Computed values

- (221)-oriented Ir5Mn3 surface (Cmmm): r2SCAN meta-GGA (remark: on (221), O next to Mn, H to Ir) barrier to splitting adsorbed H2O in r2SCAN 0.58 eV, barrier to splitting gaseous H2O in r2SCAN 0.09 eV, transition-state energy for splitting H2O in r2SCAN 0.09 eV
- monoclinic yttrium oxytungstate, Mn dopant on an Y site: r2SCAN, against HSE06's band edges defect's donor level, below the conduction-band bottom 2.67 eV, depth of Mn's deepest level 2.17 eV, defect's acceptor level, above the valence-band top 2.77 eV
- BiAc2Na3S6 (C2/m): r2SCAN+rVV10 mean electron effective mass 0.82 electron masses
- orthorhombic NiTiSi (Pnma): HSE06 with spin–orbit coupling undoped conductivity over relaxation time (a, 300 K) 17 ×10¹⁸ per Ω m s, undoped conductivity over relaxation time (a, 600 K) 19 ×10¹⁸ per Ω m s, undoped conductivity over relaxation time (a, 900 K) 23 ×10¹⁸ per Ω m s, undoped conductivity over relaxation time (b, 300 K) 33 ×10¹⁸ per Ω m s, undoped conductivity over relaxation time (b, 600 K) 38 ×10¹⁸ per Ω m s, undoped conductivity over relaxation time (b, 900 K) 46 ×10¹⁸ per Ω m s
- MgCdSi2As4 (I-4), Al on Mg's site: r2SCAN with HSE06 band edges transition level above valence band (+1/0) 1.86 eV, transition level below conduction band (+1/0) 0.03 eV
- TaHfTe4 (P2/m): r2SCAN+rVV10 mean Bader charge (Hf) 1.72 e, mean Bader charge (Ta) 1.38 e, mean Bader charge (Te) -0.78 e
- (01-12)-oriented PdNi4 surface (R-3m): r2SCAN+rVV10 surface energy 2.15 J/m²
- zinc monoselenide (P42/mnm): HSE06 hybrid DFT calculated widest gap near the Fermi level 2.551 eV, calculated gap between filled and empty levels 2.551 eV [expt.: ZnSe (F-43m): band gap = 2.6 eV (300 K)]
- indium trifluoride (R-3c): r2SCAN meta-GGA highest phonon frequency 602 cm-1, highest longitudinal phonon frequency at gamma 602 cm-1, mean phonon frequency 262 cm-1, Debye temperature of the mean phonon frequency 503 K, widest phonon gap 60 cm-1, zero point energy 48.8 meV/atom
- CeAuSn (P63mc): r2SCAN meta-GGA field gradient Vzz (Sn) 6.46 ×10²¹ V/m², field gradient's asymmetry (Sn) 0.01
- alpha-dimagnesium tricarbide: DFT (PBEsol) lowest optical phonon at the zone centre (negative if imaginary) 99.28 cm⁻¹, mean electronic relative permittivity 5.591, long-wavelength refractive index (mean over directions) 2.365
- Al4Pd2La3 (C2/m): r2SCAN meta-GGA absorption of a small sphere in water (400 to 700 nm) 22 μm²/μm³, absorption of a small sphere in water (700 to 1350 nm) 5.1 μm²/μm³
- Rh2GeAs (Pmc21): r2SCAN meta-GGA shear modulus 84.8 GPa, Young's modulus 220 GPa, Poisson ratio 0.29, density 9.57 g/cm³, hydrostatic bulk modulus 177 GPa, universal anisotropy index 0.16
- In3Zn3As2PTe3 (Cm): DFT (PBEsol) bulk modulus 54 GPa
- AlPt2YSi (P4/nmm): r2SCAN meta-GGA mean Bader basin volume (Y) 14.9 Å³, mean Bader basin volume (Pt) 27.4 Å³, mean Bader basin volume (Al) 6.9 Å³, mean Bader basin volume (Si) 11.7 Å³
- BiPtEr (F-43m), -1% (001) biaxial strain: HSE06 hybrid DFT density of states within about 0.2 eV of the Fermi level 0.019 states/eV per atom, largest spin moment on one atom 2.985 μB
- IrTe2 (P-3m1): r2SCAN meta-GGA spin polarisation of the current, negative for the minority spin 0.00 %, lowest plasma frequency of any direction 4.04 eV, highest plasma frequency of any direction 5.49 eV, resistivity times mean free path 13.2 10⁻¹⁶ Ω m², resistivity times mean free path, along the best axis 11.3 10⁻¹⁶ Ω m², resistivity times mean free path, along the worst axis 20.1 10⁻¹⁶ Ω m²
- (010)-oriented rubidium auride surface (Cmcm): r2SCAN meta-GGA surface energy 0.14 J/m²
- ScNa3P2O8 (C2/m): BLYP calculated smallest direct gap 4.273 eV
- Sb4O2S3 (P-1): r2SCAN+rVV10 bulk modulus 19 GPa
- melt-quenched amorphous SiBN:H (50 at.% Si, 10 at.% B, 13 at.% N and 27 at.% H, mass density 1.971 g cm⁻³): r2SCAN+rVV10 (remark: a learned potential made the glass) harmonic heat capacity (500 K) 1.10 J/(g K), harmonic heat capacity (600 K) 1.17 J/(g K)
- Al3W8B (P422): r2SCAN meta-GGA density 14.91 g/cm³, mean distance to the nearest neighbour 2.458 Å, lattice constant a 5.962 Å, lattice constant c 4.895 Å, mean distance from B to its 10 nearest neighbours 2.460 Å, mean distance from Al to its 10 nearest neighbours 2.560 Å
- C10H28ClN5O11S (C2): r2SCAN+rVV10 shifted to the HSE06 gap refractive index at 589 nm (at 4° from c) 1.54, refractive index at 589 nm (along b) 1.62, refractive index at 589 nm (nearly perpendicular to the bc plane) 1.63
- potassium hexahydroxyplumbate (R-3), K vacancy defect: HSE06 hybrid DFT (remark: further charges may be stable) transition level above valence band (0/-1) 0.73 eV, transition level below conduction band (0/-1) 3.06 eV